| compound | symmetry | system | functional | result |
|---|---|---|---|---|
| Tl6IO12 | R-3, rhombohedral | - | r2SCAN, intrinsic part, bands filled at 300 K | r2SCAN spin Hall conductivity with spin polarization parallel to the spin current 3 ħ/e S/cm; intrinsic spin Hall conductivity calculated with r²SCAN 1 ħ/e S/cm |
| Y3Mg3C | Fd-3m, cubic | - | r2SCAN meta-GGA | lightness (L*) 79; CIELAB a* (+ red, − green) 3; b* 6; metric chroma C*_ab 7 |
| Sn8Ge15ReO48 | P1, triclinic | - | r2SCAN meta-GGA | mass density 5.18 g cm⁻³; decomposition energy ΔE_d (compound minus competing phases) 115 meV per atom; E_coh 4.88 eV/atom |
| CeNiH4 | P21/m | - | r2SCAN meta-GGA | mean atomic volume 9.3 Å^3/atom |
| barium pernitride | C2/c, monoclinic | (001) facet, terminated by Ba over N | r2SCAN meta-GGA | vacuum work function 3.12 eV |
| aragonite (calcium carbonate) | - | oxygen monovacancy, Wyckoff position 8d at (0.09, 0.03, 0.82), chemical potential limit that minimizes the defect formation energy | r2SCAN with HSE06 band edges | defect formation energy at mid-gap 1.94 eV |
| BaPt2In5 | Immm, orthorhombic | - | r2SCAN meta-GGA | lightness (L*) 83; CIELAB a* (+ red, − green) 0.00; b* 5; metric chroma C*_ab 5 |
| LiMgAlH6 | P4_2nm, tetragonal | - | r2SCAN meta-GGA | V_zz at the Li nucleus -0.02 ×10²¹ V/m²; quadrupole asymmetry parameter for lithium 0.27; absolute value of the nuclear quadrupole coupling constant of lithium 0.019 MHz; highest-frequency Li NQR line 0.010 MHz; V_zz at the Mg nucleus -0.58 ×10²¹ V/m²; quadrupole asymmetry parameter for magnesium 0.67 |